{"compound": "MgZrRhGa", "space_group": "F-43m", "method": "r²SCAN", "incompressibility [GPa]": 124}
{"compound": "Lu3MgZrN5", "space_group": "Cm", "method": "r²SCAN", "incompressibility [GPa]": 187}
{"compound": "HfRh2Ir", "space_group": "P4/mmm", "method": "r²SCAN", "incompressibility [GPa]": 259}
{"compound": "Ba2CaCu2", "space_group": "P4/mbm", "method": "r²SCAN", "incompressibility [GPa]": 21}
{"compound": "Ba8Pd2PtAu", "space_group": "P2/m", "method": "r²SCAN", "incompressibility [GPa]": 20}
{"compound": "Ti2MoPd", "space_group": "P4/mmm", "method": "r²SCAN", "incompressibility [GPa]": 173}
{"compound": "ZrSi2", "space_group": "Cmmm", "method": "r²SCAN", "incompressibility [GPa]": 130}
{"compound": "D023 MnPd3", "method": "r²SCAN", "incompressibility [GPa]": 162}
{"compound": "NdAgSn", "space_group": "P63mc", "method": "r²SCAN", "incompressibility [GPa]": 73}
{"compound": "Ag2CdSiO4", "space_group": "I-4", "method": "r²SCAN", "incompressibility [GPa]": 102}
{"compound": "Pt7AlSn2", "space_group": "I4/mmm", "method": "r²SCAN", "incompressibility [GPa]": 188}
{"compound": "CrTeSe", "space_group": "P21/m", "method": "r2SCAN+rVV10", "incompressibility [GPa]": 41}
{"compound": "MnIn2SeS3", "space_group": "P1", "method": "r2SCAN+rVV10", "incompressibility [GPa]": 35}
{"compound": "CrTiTaO6", "space_group": "P42nm", "method": "r2SCAN+U", "incompressibility [GPa]": 235}
{"compound": "IrPtAl2", "space_group": "Cmme", "method": "HSE06", "incompressibility [GPa]": 216}
{"compound": "VRuCoPt", "space_group": "Pmmm", "method": "HSE06", "incompressibility [GPa]": 297}
{"compound": "ordered Ba0.5Sr2.5As2", "space_group": "C2/m", "method": "r2SCAN+rVV10", "incompressibility [GPa]": 35}
{"compound": "Ba2TiSeS3", "space_group": "Immm", "method": "r2SCAN+rVV10", "incompressibility [GPa]": 61}
{"compound": "TiMoC2", "space_group": "R3m", "method": "r²SCAN", "incompressibility [GPa]": 310}
{"compound": "NbWNi6", "space_group": "P4/mmm", "method": "r²SCAN", "incompressibility [GPa]": 250}
{"compound": "Na12CaO7", "space_group": "R-3", "method": "r2SCAN+rVV10", "incompressibility [GPa]": 44}
{"compound": "CaYNi2Al4", "space_group": "Amm2", "method": "r²SCAN", "incompressibility [GPa]": 81}
{"compound": "La3GdO", "space_group": "Pm-3m", "method": "r2SCAN+rVV10", "incompressibility [GPa]": 50}
{"compound": "ordered Mg0.5Zn0.5MnO3", "space_group": "R3", "method": "r2SCAN+U", "incompressibility [GPa]": 185}
{"compound": "BiSc4Te3", "space_group": "I4/mmm", "method": "r²SCAN", "incompressibility [GPa]": 66}
{"compound": "Y4PdCu2Zn", "space_group": "R-3m", "method": "r²SCAN", "incompressibility [GPa]": 77}
{"compound": "ordered BiSbTe1.5Se1.5", "space_group": "R3m", "method": "r2SCAN+rVV10", "incompressibility [GPa]": 32}
{"compound": "La2Ni2Zn", "space_group": "Cmmm", "method": "r²SCAN", "incompressibility [GPa]": 62}
{"compound": "Ag2MgSiTe4", "space_group": "Pmn21", "method": "r²SCAN", "incompressibility [GPa]": 42}
{"compound": "Ag2ZnI4", "space_group": "P-42m", "method": "optB88-vdW", "incompressibility [GPa]": 17}
{"compound": "Ca2NiSn8", "space_group": "P4/mmm", "method": "r²SCAN", "incompressibility [GPa]": 56}
{"compound": "Gd2Ni2O7", "space_group": "Fd-3m", "method": "r²SCAN", "incompressibility [GPa]": 201}